First-principles data

cubic Hf3N4 (Fd-3m, no. 227), temperature: 300, bands: hse06, carriers: electrons, doping: 19 by phonons at Γ and the response to a field (r2SCAN) -> ε_static as supplied to AMSET 51.6, effective polar-optical-phonon (POP) energy 66 meV
monoclinic Li2CoRhS4 (P2/m, no. 10), temperature: 300, bands: hse06, carriers: holes, doping: 19 by phonons at Γ and the response to a field (r2SCAN) -> ε_static as supplied to AMSET 16.2, effective polar-optical-phonon (POP) energy 42 meV
wurtzite ZnS (P63mc), temperature: 300, bands: hse06, carriers: holes, doping: 19 by phonons at Γ and the response to a field (r2SCAN) -> ε_static as supplied to AMSET 8.4, effective polar-optical-phonon (POP) energy 42 meV
rhombohedral Bi2GeTe4 (R-3m, no. 166), temperature: 600, bands: hse06, carriers: holes, doping: 19 by phonons at Γ and the response to a field (r2SCAN+rVV10) -> ε_static as supplied to AMSET 420.5, effective polar-optical-phonon (POP) energy 16 meV
rhombohedral RbSmSe2 (R-3m, no. 166) by phonons at Γ and the response to a field (PBEsol) -> ε_static as supplied to AMSET 13.6, effective polar-optical-phonon (POP) energy 22 meV
tetragonal InTiSbO6 (P42nm, no. 102), temperature: 300, bands: hse06, carriers: holes, doping: 19 by phonons at Γ and the response to a field (r2SCAN) -> ε_static as supplied to AMSET 22.8, effective polar-optical-phonon (POP) energy 76 meV
trigonal Li2Rh2Se3S (P3m1, no. 156), temperature: 300, bands: hse06, carriers: holes, doping: 19 by phonons at Γ and the response to a field (r2SCAN) -> ε_static as supplied to AMSET 19.1, effective polar-optical-phonon (POP) energy 37 meV